DFT results

GeAs2Te4 (No. 166) by r2SCAN+rVV10 → percentage change in lattice constant a for a volume change of 1% 0.14, percentage change in lattice constant c for a volume change of 1% 0.72
RuAl6 (No. 63) by r2SCAN → percentage change in lattice constant a for a volume change of 1% 0.28, axial strain εb (%) at a volume strain of 1% 0.33, percentage change in lattice constant c for a volume change of 1% 0.39
LiNbO3-type MgTiO3 by r2SCAN → percentage change in lattice constant a for a volume change of 1% 0.29, percentage change in lattice constant c for a volume change of 1% 0.42
PrAu2Si2 (I4/mmm) by r2SCAN → percentage change in lattice constant a for a volume change of 1% 0.39, percentage change in lattice constant c for a volume change of 1% 0.21
Ti3O3N2 (No. 63) by r2SCAN → percentage change in lattice constant a for a volume change of 1% 0.19, axial strain εb (%) at a volume strain of 1% 0.43, percentage change in lattice constant c for a volume change of 1% 0.39
Ba2ZnMoN4 (No. 59) by r2SCAN → percentage change in lattice constant a for a volume change of 1% 0.30, axial strain εb (%) at a volume strain of 1% 0.43, percentage change in lattice constant c for a volume change of 1% 0.28
Zn2SnSiP4 (I-4) by r2SCAN → percentage change in lattice constant a for a volume change of 1% 0.34, percentage change in lattice constant c for a volume change of 1% 0.31
KBaAsO4 (No. 62) by r2SCAN → percentage change in lattice constant a for a volume change of 1% 0.36, axial strain εb (%) at a volume strain of 1% 0.36, percentage change in lattice constant c for a volume change of 1% 0.28